Calculated properties

When Ba₃Nb₆Si₄O₂₆ (P6̄2m) is calculated with DFT-r2SCAN, the unit-cell volume is 547.2 Å³, the number of atoms in the cell is 39 and the volume per atom is 14.03 Å³. We ran DFT-r2SCAN on YZr (Pbcm) and found that its unit-cell volume (8 atoms) is 227.8 Å³.